First-principles data

Calculations on tetragonal tantalum oxyphosphate with r²SCAN shifted to the HSE06 gap yield a photon energy at which the direct absorption coefficient reaches 1 μm⁻¹ of 6.01 eV, a computed optical absorption onset relative to E<sub>g</sub> of 0.45 eV, a photon energy at which the direct absorption coefficient reaches 10 μm⁻¹ of 6.12 eV, an α<sub>dir</sub>(589 nm) of 0.00 per μm and an ideal solar conversion efficiency of a 0.5 micron thick PV cell without phonon-assisted absorption of 0.0 %.